Simulation summary

r²SCAN run on ordered Hf1.5Ti0.5N (Amm2, orthorhombic) finished: E_f = -1.4 eV per atom
r²SCAN run on Co4Mn3Si (I4/mmm, tetragonal) finished: E_f = -0.3 eV per atom
r²SCAN run on Al4RuMg (Pmma, orthorhombic) finished: E_f = -0.4 eV per atom
r²SCAN run on V2W (P-3m1) finished: E_f = -0.1 eV per atom
r²SCAN+rVV10 run on PdGeSe4 (P2/m, monoclinic) finished: E_f = -0.3 eV per atom
LDA run on Ti4Ni3PtGe4 (P-43m) (remark: doubtful: it includes the strain energy of another functional's geometry) finished: E_f = -0.8 eV per atom
r²SCAN run on Al16Co7Sc6 (Fm-3m, cubic) finished: E_f = -0.5 eV per atom
HSE run on K2MnCl6 (Fm-3m) finished: E_f = -1.5 eV per atom
rVV10 run on Zr2I5F (Amm2) finished: E_f = -1.6 eV per atom
r²SCAN run on A15 Nb3Ge (Pm-3n) finished: E_f = -0.3 eV per atom
HSE run on ordered Nb0.125Ta0.875 (P4/mmm, tetragonal) finished: E_f = 0.0 eV per atom
r²SCAN run on GaTi2Si (Amm2, orthorhombic) finished: E_f = -0.6 eV per atom
RPBE run on CuBaB2O5 (C2, monoclinic) finished: E_f = -2.1 eV per atom
r²SCAN run on In2VTi3N2 (P3m1, trigonal) finished: E_f = -1.1 eV per atom
r²SCAN+U run on Mo2RuNaO8 (C2/m, monoclinic) finished: E_f = -1.8 eV per atom
r²SCAN run on WSr3N3 (P63/m, hexagonal) finished: E_f = -1.0 eV per atom
r²SCAN run on Zn6Au4Y (P-6m2, hexagonal) finished: E_f = -0.4 eV per atom
PET-OMAD-S (machine-learned potential) run on BiCdCsCl6 (P312, trigonal) finished: E_f = -1.3 eV per atom
HSE run on ordered Na0.5Li1.5MnBr2Cl2 (Pm, monoclinic) finished: E_f = -1.7 eV per atom
r²SCAN run on Zr2NiRuSb2 (I-42d) finished: E_f = -0.8 eV per atom
r²SCAN run on MoWScB6 (Pbam, orthorhombic) finished: E_f = -0.5 eV per atom
r²SCAN run on In3RhSc12 (P4/mmm, tetragonal) finished: E_f = -0.4 eV per atom
r²SCAN run on Mg2Hf4Zr (Cmmm) finished: E_f = 0.1 eV per atom
r²SCAN+rVV10 run on Ru4O5 (Cmcm, orthorhombic) finished: E_f = -0.5 eV per atom
r²SCAN+U run on In2MoO5 (P1) finished: E_f = -1.9 eV per atom
r²SCAN run on Ta2CN (P63/mmc, hexagonal) finished: E_f = -1.0 eV per atom
SevenNet-l3i5 (machine-learned potential) run on ScYLi2Te4 (Imma, orthorhombic) finished: E_f = -1.2 eV per atom
r²SCAN run on PbTl2Mg (P4/nmm, tetragonal) finished: E_f = 0.0 eV per atom
r²SCAN run on Sr3SO6 (R-3, rhombohedral) finished: E_f = -2.3 eV per atom
r²SCAN run on GaPd2Se (P21/m, monoclinic), non-spin-polarized finished: E_f = -0.4 eV per atom
r²SCAN+D3(BJ)-ATM run on X1-La2SiO5 finished: E_f = -3.6 eV per atom
r²SCAN run on BeO (Pm-3n, cubic) finished: E_f = -2.9 eV per atom [measured: BeO (hexagonal, P63mc): formation enthalpy -610.9 kJ/mol (293 K)]